{"compound": "AlB7P8", "space_group": "Pmm2", "method": "GFN1-xTB (tight binding)", "cell volume [Å³]": 268.1, "number of formula units Z": 1}